Simulation summary

When the (11-4) surface of CdGa4Sb4Se (space group Cm) is calculated with band alignment in G0W0 (on r²SCAN's bands), the surface IP (G0W0) is 5.33 eV and the G0W0 electron affinity of the most stable surface is 4.53 eV.